First-principles data

- BaCuIrO6 (barium copper iridium oxide) [C2]: r2SCAN meta-GGA Curie Weiss temperature -22 K